Within r2SCAN, tetragonal Zn₄Ca₅Ge [P4/mmm] is found to have an elastic stiffness constant C11 of 55.5 GPa, an elastic stiffness constant C12 of 31.8 GPa, an elastic stiffness constant C13 of 29.4 GPa, an elastic stiffness constant C33 of 58.4 GPa, an elastic stiffness constant C44 of 35.6 GPa and an elastic stiffness constant C66 of 34.4 GPa.

Within PBEsol, triclinic TlHGeF₆ [P1] (at the lattice parameters of TlHSnF₆) is found to have a lowest optical phonon frequency at Γ (imaginary shown as negative) of 31.17 cm^-1, an orientationally averaged electronic relative permittivity ε_r,∞ of 2.183 and a polarization-averaged long-wavelength refractive index of 1.478.

monolayer PtSeTe stacked on monolayer WS₂ was studied in r²SCAN+rVV10, where its E_b equals 15.8 meV/Å², its d_int equals 3.63 Å and its interface dipole Δ equals -0.0796 eV.

Within r²SCAN + spin-orbit coupling, free carriers (electrons) in trigonal PtBaTeO₆ [P312] is found to have a Seebeck coefficient at 900 K and a carrier concentration of 1e+18 cm⁻³ of -772 uV/K, a Seebeck coefficient at 900 K and a carrier concentration of 1e+19 cm⁻³ of -574 uV/K, a Seebeck coefficient at 900 K and a carrier concentration of 1e+20 cm⁻³ of -377 uV/K and a Seebeck coefficient at 900 K and a carrier concentration of 1e+21 cm⁻³ of -189 uV/K.

tetragonal Sn₂HfO₆ [I4/mmm] was studied in r²SCAN+rVV10, where its theoretical density equals 8.77 g cm⁻³, its signed distance to the hull of all other phases (positive above) equals 217 meV/atom and its cohesive energy equals 5.79 eV per atom.

A Ti atom occupying an As lattice site in a sheet of InAsS₃ (1 out of 4) was studied in LDA (remark: doubtful: it includes the strain energy of another functional's geometry), where its substitutional energy equals -2.65 eV.

Within r²SCAN+U+rVV10, orthorhombic FeTlBr₄ [Pnna] is found to have a d_NN(Fe–Br) of 2.36 Å and a d_NN(Tl–Br) of 3.35 Å.

orthorhombic La₂TeO₆ [P2₁2₁2₁] was studied in r2SCAN, where its average on-site harmonic force constant for lanthanum equals 191 N/m, its average on-site harmonic force constant for tellurium equals 728 N/m and its average on-site harmonic force constant for oxygen equals 193 N/m.

Within r2SCAN, tetragonal AlPt₂SrSi [P4/nmm] is found to have a ⟨q_Bader⟩(Sr) of 1.41 e, a ⟨q_Bader⟩(Pt) of -1.98 e, a ⟨q_Bader⟩(Al) of 1.78 e and a ⟨q_Bader⟩(Si) of 0.77 e.

Tc(0001) (P6₃/mmc)/AgCu₂PS₄(010) (Pmn2₁) was studied in r²SCAN+rVV10 (remark: this method failed a lab check: work of separation), where its ideal work of separation equals 2.27 J m⁻².

Within PET-OMat-S (machine-learned potential), orthorhombic Al₂Ga₂N₃P [Cmm2] is found to have a shear modulus (VRH average) of 81.57 GPa, an E_VRH of 204.0 GPa, a Poisson's ratio ν_H in the Hill approximation of 0.251, an empirically estimated Vickers hardness of 12.32 GPa, a longitudinal wave velocity of the polycrystalline aggregate of 7.685 km s⁻¹ and a polycrystalline transverse sound velocity of 4.433 km s⁻¹.

Within r²SCAN+rVV10 with HSE06 band edges, Fm-3m LiI(100) on C2/m Ga2O3(100) is found to have a valence-band offset (LiI minus Ga₂O₃) of 2.73 eV and a conduction-band offset (LiI minus Ga₂O₃) of 3.52 eV.

Within r2SCAN, hexagonal Ga₁₁Zn [P6/mmm] is found to have a plasma energy ħω_p of 10.16 eV, an rms electron group velocity at E_F of 14.0 ×10⁵ m/s, a ρ·λ of 7.02 ×10⁻¹⁶ Ω m², a lowest free-carrier plasma energy of 9.45 eV, a maximum Drude plasma frequency of 10.50 eV and a best-axis ρλ of 6.80 ×10⁻¹⁶ Ω m².

Within r2SCAN, PtSn on InGaP2(001) is found to have an interfacial energy σ of 0.79 J m⁻².

chalcopyrite MgGeP₂ ((001) biaxial strain, ε_∥ = +3%, ε_⊥ = 0) was studied in PBEsol, where its theoretical E_g equals 1.29 eV. As measured, unstrained MgGeP2 (sphalerite, F-43m) has a band gap of 2.0 eV.

Within r2SCAN, YVMnSi2 [I-4m2] is found to have an average Bader volume of Y of 15.1 Å³, an average Bader volume of V of 12.3 Å³, an average Bader volume of Mn of 14.4 Å³ and an average Bader volume of Si of 21.2 Å³.